DFT results

Task: estimate the HSE06+D3 result for TlInCl6 in C2.
Answer: unit cell volume (16 atoms) 456.8 Å³

Task: estimate the PBEsol result for Zr3InN4 in Pm-3m.
Answer: unit cell volume (Z = 1) 96.92 Å³

Task: estimate the r²SCAN+rVV10 result for Ba3PdP in P21/c.
Answer: conventional cell volume (20 atoms) 699.2 Å³

Task: estimate the SevenNet-l3i5 (machine-learned potential) result for Mn5Os in P1.
Answer: unit cell volume (6 atoms) 69.56 Å³ and volume per atom 11.59 Å³

Q: What does EAM (force field) give for Mg3PdNi8 in P-4m2?
A: The unit cell volume is 170.4 Å³ and the number of formula units Z is 1.

Q: What does r2SCAN give for SmNiB4 in Cmmm?
A: The unit-cell volume (48 atoms) is 499.7 Å³ and the volume per atom is 10.41 Å³.

Q: What does PBE give for CsO3Cl in R3m?
A: The cell volume V (hexagonal axes, Z = 3) is 323.3 Å³ and the volume per atom is 21.55 Å³.

Task: estimate the PET-OMat-S (machine-learned potential) result for Sr2Pd2Al in Fdd2.
Answer: cell volume V (Z = 8) 1006 Å³